tetragonal TaSi2 (I4/mmm) by r²SCAN => net magnetic moment 0.00 μB/atom
sanguite (KCuCl3) (P21/c) by r²SCAN+rVV10 => energy to give off Cl2 2.45 eV per molecule, mass that the first step gives off as Cl2 8.5 %
hexagonal Sc2ReC3 (P63/mmc) by r²SCAN => volume 11.3 Å³/atom
Cr23C6-type Co23B6, (111) face by PET-MAD, on structures that it relaxed and DFT didn't (remark: on (111), with the saddle 0.78 eV below the gas) => barrier to splitting gaseous N2 by a learned potential, which relaxed the structures 0.00 eV